Simulation summary

Calculations on ZnCd3O4 [Pm-3m] with PBE (remark: doubtful: the cell and its end members may not have kept one structure) yield an energy of mixing ΔE_mix (reference states: CdO and ZnO, both in space group Fm-3m) of 67.43 meV atom⁻¹.